First-principles data

La3BO3N2 (Pnma, no. 62), T = 300 K by r²SCAN → median mean free path of heat carriers 15 nm, v_median of heat-carrying phonons 2.5 km/s, thermal-conductivity-weighted median phonon lifetime 5.5 ps
ScV2O6 (Cm), start: r²SCAN+U by spin-polarised G₀W₀@r²SCAN+U (with r²SCAN+U's spin-orbit coupling added) → separation between the conduction band edge and the lowest unoccupied d state (G0W0+SOC, r2SCAN+U starting point) 0.00 eV
C10H11Cl4GaN2 (Cmc21) by r²SCAN+rVV10 shifted to the HSE06 gap → refractive index in the long-wavelength limit 1.72, clamped-ion dielectric permittivity ε(∞) 2.96, refractive index at a wavelength of 589 nm 1.75, static electronic birefringence 0.231, refractive-index anisotropy at 589 nm 0.257, reciprocal dispersive power 29
La4GaSbN (Cmcm, no. 63) by r²SCAN+rVV10 → unscreened Drude plasma frequency ħω_p 2.03 eV, minimum Drude plasma frequency over polarization directions 1.93 eV, first (lowest) plasmon energy 11.71 eV, solar absorptance αs (opaque) 53 %, light transmittance τv of a 10 nm layer 38 %, bandwidth of hyperbolic dispersion 0.00 eV
BaYAgTeSe2 (Cmcm, no. 63) by r²SCAN + SOC → a-axis Seebeck coefficient αa (undoped, T = 600 K) 19 uV/K, a-axis Seebeck coefficient αa (undoped, T = 900 K) -54 uV/K, undoped b-axis Seebeck coefficient at 600 K -591 uV/K, undoped b-axis Seebeck coefficient at 900 K -515 uV/K, intrinsic c-axis thermopower at 600 K 474 uV/K, intrinsic c-axis thermopower at 900 K 328 uV/K
ZnIn2Te4 (I-4) by r²SCAN+rVV10 → per-axis rms displacement of Zn atoms from equilibrium at 298 K 0.132 angstrom, per-axis rms displacement of In atoms from equilibrium at 298 K 0.125 angstrom, per-axis rms displacement of Te atoms from equilibrium at 298 K 0.119 angstrom
CuTaVO6 (P1, no. 1) by GGA-PBEsol (remark: not the ground state; doubtful) → maximum local spin moment 0.571 μB
Pd6Ga2P (P-62m, no. 189) by r²SCAN → unscreened Drude plasma frequency ħω_p 4.63 eV, minimum Drude plasma frequency over polarization directions 4.14 eV, first (lowest) plasmon energy 15.77 eV, solar absorptance αs (opaque) 43 %, light transmittance τv of a 10 nm layer 18 %, bandwidth of hyperbolic dispersion 0.00 eV
NaMn3(CO3)4 (P-1, no. 2), temperature: 300 by Boltzmann equation in r²SCAN+U (remark: without scattering by spins) → average κ_lat (r2SCAN+U, 300 K) 3.61 W/(m·K), lattice thermal conductivity along the least conductive direction at room temperature (BTE, r2SCAN+U) 2.59 W/(m·K), lattice thermal conductivity anisotropy κ_max/κ_min at room temperature (r2SCAN+U, BTE) 1.69
Zr2Fe (I4/mcm) by r²SCAN → shear modulus 19 GPa, elastic modulus (E) 54 GPa
MnVSb2O8 (Cmmm, no. 65), (100) surface, 9.7 Å thin film by r²SCAN → electronic density of states near the Fermi level (within about 0.2 eV) 0.221 states/eV per atom, spin polarization around the Fermi energy 95.33 %, maximum local spin moment 3.182 μB
BiRhO3 (Cmcm, no. 63) by r²SCAN → enthalpy of formation -1.10 eV/atom
BaPd2Sb (Pmmn) by r²SCAN+rVV10 → elastic stiffness constant C11 131 GPa, elastic stiffness constant C12 28.2 GPa, elastic stiffness constant C13 40.2 GPa, elastic stiffness constant C22 81.4 GPa, elastic stiffness constant C23 42.1 GPa, elastic stiffness constant C33 85.5 GPa
Fr2CuAsCl6 (Fm-3m, no. 225) by r²SCAN+rVV10 → shortest Cu–Cl bond length 2.52 angstrom, shortest As–Cl bond length 2.55 angstrom, shortest Fr–Cl bond length 3.59 angstrom
GeB2O5 (P1) by r²SCAN+rVV10 → m*_DOS,h 7.6 mₑ, hole effective density of states (Nv) at room temperature 5.2e+20 cm^-3, splitting of the top two valence bands 0.14 eV
SrNi6Cu6 (Immm, no. 71) by r²SCAN → maximum ρλ over the transport axes 20.0 ×10⁻¹⁶ Ω m²
Mg2GaSbN4 (Pmn21), Si on Sb's site by r²SCAN with HSE06 band edges (remark: further charges may be stable) → (0/1−) acceptor level above the valence band 1.15 eV, (0/1−) acceptor level below the conduction band 1.49 eV
Ag2AuAsTe4 (P2/m, no. 10) by r²SCAN+rVV10 → maximum ρλ over the transport axes 60.9 ×10⁻¹⁶ Ω m²
Mg2GeO4 (Imma, no. 74), vacancy on the oxygen sublattice (V_{O}), 8i position, fractional coordinates 0.22, 0.25, 0.0 by r²SCAN with HSE06 band edges → emission FWHM at room temperature for hole capture in charge state +1 0.74 eV
MgZnFe4O8 (R3m) by r²SCAN+U → μ0M 0.78 T [measured: Mg0.5Zn0.5Fe2O4 (alloy, Fd-3m): saturation magnetisation = 0.35 T (ceramic)]
AgBC4N4 (P-43m, no. 215) by GGA-PBEsol → min. optical phonon freq. at Γ (imag. as negative) 51.61 cm⁻¹
SrNiCoSn2 (P4/nmm, no. 129), same cell size and shape as SrNiIrSn2 by r²SCAN → electronic density of states near the Fermi level (within about 0.2 eV) 0.891 states/eV per atom
Tl4CdPu3O12 (Im-3m, no. 229) by r²SCAN → E_above_hull 93 meV per atom, cohesive energy of the solid 4.65 eV/atom, mass density 9.81 g/cm³, formation enthalpy with spin-orbit coupling -2.021 eV/atom
W3B (Cmcm) by r²SCAN → volume per atom 13.2 Å^3/atom
HgAs2S4 (C2/m, no. 12) by r²SCAN+rVV10 → centre of gravity of the occupied S 3p states with respect to the top of the valence band -2.67 eV
Tl2Pb3PaSe6 (C2/m) by r²SCAN+rVV10 → E_above_hull 16 meV per atom, cohesive energy of the solid 3.95 eV/atom, mass density 8.04 g/cm³, formation enthalpy with spin-orbit coupling -0.782 eV/atom
V3N2 (R-3c, no. 167) by r²SCAN → minimum over directions of the r2SCAN phonon-limited resistivity ρ at room temperature 52.86 μΩ cm, resistivity anisotropy ρ_max/ρ_min (r2SCAN) 1.04, phonon-limited resistivity at 77 K from the Ziman formula (r2SCAN) 4.01 μΩ cm, phonon-limited (1/ρ)(dρ/dT) at room temperature from r2SCAN 0.437 % per K, Drude mean free time of electrons at room temperature from the r2SCAN functional 7.7 fs, r2SCAN plasma frequency 3.41 eV
CaAl2O4 (Cmcm) by r²SCAN → mass density 3.95 g/cm³, decomposition energy ΔEd (compound minus competing phases) 91 meV per atom, cohesive energy of the solid 6.18 eV/atom [measured: CaAl2O4 (P21/c): density = 2.98 g/cm³ (printed as relative density)]
PbCdSn2Te4 (Pmmm, no. 47) by r²SCAN → volume per atom 31.8 Å^3/atom
ZrVGe (I4/mmm, no. 139), (001) surface, Zr termination above Ge by r²SCAN → WF 2.95 eV
ScIn3F6 (Fmmm, no. 69) by r²SCAN → mean net atomic charge of Sc from Bader analysis 2.23 e, mean net atomic charge of In from Bader analysis 0.92 e, mean net atomic charge of F from Bader analysis -0.83 e
La2CoTi3O10 (I-4m2, no. 119) by r²SCAN+U and HSE06 → clamped-ion dielectric permittivity ε(∞) 4.85, ionic contribution to the dielectric constant 54.0, index of refraction (n) 2.20, n_max − n_min 0.042, optical reflectivity at photon energies below Eg 0.141, electronic contribution to the polarizability 26.6 Å³ per formula unit